Simulation summary

* Ba₃HfZr₂P₆ (space group #12): r2SCAN volume of the conventional unit cell 596.6 Å³, number of atoms in the cell 24